Computed values

1. Zn2Pt2SnO8 (space group C2/m): r²SCAN unit cell volume (26 atoms) 307.8 Å³